{"formula": "CoNi2", "sg": "P-3m1", "xc": "PBEsol", "unit cell volume [Å³]": 31.12, "number of formula units Z": 1}
{"formula": "HgAsP", "sg": "R3m", "xc": "r²SCAN", "conventional cell volume (hexagonal axes) [Å³]": 234.9, "number of atoms in the cell": 9}
{"formula": "Mg₄Cu₄As₃P", "sg": "I4mm", "xc": "vdW-DF3-opt2", "unit-cell volume (24 atoms) [Å³]": 387.7}
{"formula": "Mg₃ZrTaN₅", "sg": "Cm", "xc": "r²SCAN", "unit cell volume (20 atoms) [Å³]": 215.0, "volume per atom [Å³]": 10.75}
{"formula": "SnIrTeSe₆", "sg": "P2/m", "xc": "r2SCAN+rVV10", "conventional cell volume (18 atoms) [Å³]": 444.2}
{"formula": "Cs₃Cu₃Sb₂", "sg": "R3̄m", "xc": "r²SCAN", "cell volume V (hexagonal axes) [Å³]": 841.0, "number of atoms in the cell": 24}
{"formula": "Be₂Zn₂Te₃Se", "sg": "C2", "xc": "PBEsol", "volume of the conventional unit cell [Å³]": 373.6, "number of formula units Z": 2, "volume per atom [Å³]": 23.35}
{"formula": "SnBrCl", "sg": "P4/nmm", "xc": "LDA", "cell volume (6 atoms) [Å³]": 168.4}
{"formula": "Ca₆CuPtAu", "sg": "P312", "xc": "r²SCAN", "unit cell volume [Å³]": 295.3, "number of formula units Z": 1}
{"formula": "NbVW2", "sg": "Fm-3m", "xc": "MACE-MPA-0 (machine-learned potential)", "unit cell volume [Å³]": 254.6, "number of formula units Z": 4}
{"formula": "Ba₂CoSbO₆", "sg": "P6₃mc", "xc": "r2SCAN+U", "unit-cell volume [Å³]": 274.2, "number of formula units Z": 2}
{"formula": "LuYSc2O6", "sg": "R32", "xc": "r²SCAN", "unit cell volume (hexagonal axes) [Å³]": 372.6, "number of atoms in the cell": 30}
{"formula": "Hg3MgTe4", "sg": "R3m", "xc": "LDA", "unit cell volume (hexagonal axes) [Å³]": 801.2, "number of formula units Z": 3, "volume per atom [Å³]": 33.38}
{"formula": "hcp Zn", "xc": "PBEsol", "remark": "doubtful: the k-mesh, or the interpolation on it, may be too coarse", "conventional cell volume (2 atoms) [Å³]": 28.34, "volume per atom [Å³]": 14.17}
{"formula": "LaCuSiTe4", "sg": "P4/nmm", "xc": "r2SCAN+rVV10", "cell volume V [Å³]": 406.1, "number of formula units Z": 2}
{"formula": "AlCdInO₄", "sg": "R3m", "xc": "LDA", "cell volume (hexagonal axes) [Å³]": 250.9, "number of atoms in the cell": 21}
{"formula": "NaTl-type LiAl", "xc": "PET-OMat-S (machine-learned potential)", "unit cell volume [Å³]": 254.7, "number of atoms in the cell": 16}
{"formula": "Ta₅VCr₂", "sg": "I4/mmm", "xc": "r²SCAN", "cell volume V [Å³]": 253.2, "number of formula units Z": 2}
{"formula": "cubic BaZrO₃", "xc": "PBE", "volume of the unit cell (5 atoms) [Å³]": 75.56, "volume per atom [Å³]": 15.11}
{"formula": "Ba₃SrTe₄", "sg": "Pm3̄m", "xc": "PBEsol", "conventional cell volume [Å³]": 324.1, "number of formula units Z": 1}
{"formula": "Zr5CN4", "sg": "P-6m2", "xc": "PBEsol", "cell volume V [Å³]": 122.9, "number of formula units Z": 1}
{"formula": "Os₄GeSn₃", "sg": "R3", "xc": "MACE-MPA-0 (machine-learned potential)", "conventional cell volume (hexagonal axes) [Å³]": 403.3, "number of formula units Z": 3}
{"formula": "Mg₂TiFe₃O₈", "sg": "C2/c", "xc": "PBE+U", "conventional cell volume [Å³]": 628.9, "number of atoms in the cell": 56}
{"formula": "Sb3TeI4Cl3", "sg": "P3m1", "xc": "r2SCAN+rVV10", "unit cell volume (11 atoms) [Å³]": 405.6, "volume per atom [Å³]": 36.87}